DFT results

Formula; Space group; Theory; Elastic constant (C11) [GPa]; Elastic constant (C12) [GPa]; Elastic constant (C13) [GPa]; Elastic constant (C22) [GPa]; Elastic constant (C23) [GPa]; Elastic constant (C33) [GPa]
CdAl4O7; C2/c; DFT (r2SCAN); 203; 97.4; 100; 234; 104; 222